compound & space group & system & theory & remark & result \\
\hline
Ge1 Nb1 Ru1 & P-6m2 & - & HSE & - & lowest optical phonon frequency at Γ (imaginary shown as negative) 123.8 cm⁻¹ \\
Ni₂V₂O₇ (nickel pyrovanadate) & C2/m & - & r2SCAN+U & - & largest spin magnetic moment in an atom-centered sphere 1.70 μ_B \\
Sc3Pt7Si4 & C2/m & - & r²SCAN & - & calculated E_g 0.00 eV \\
Ba2 Ga1 Ir2 Mg1 & Ibam & - & r²SCAN & - & abs(C_Q) for Mg 1.95 MHz; Mg NQR frequency ν_NQR (highest line) 0.585 MHz; electric field gradient V_zz at Ga -0.68 ×10²¹ V/m²; EFG asymmetry parameter η at the Ga site 0.91; abs(C_Q) for Ga 2.81 MHz; Ga NQR frequency ν_NQR (highest line) 1.59 MHz \\
Pt9Cu3B5 & P-62m & neutral B-on-Pt antisite (3-fold site), 34-atom cell, from the pure elements & HSE & doubtful: it includes the strain energy of another functional's geometry & defect formation energy 3.47 eV \\
InAl3SbAs3 & P3m1 & +2% biaxial strain in the (0001) plane, other dimensions held & GGA-PBEsol & - & strain energy 9.127 meV per atom; average in-plane stress (tensile positive) 2.744 GPa \\
Ba1 O6 Sn2 Zr1 & P4mm & - & GGA-PBEsol & - & average volume per atom 14.2 Å3/atom \\
Ca1 H1 Na1 O2 & P2₁ & - & r2SCAN+rVV10 & - & average volume per atom 11.1 Å3/atom \\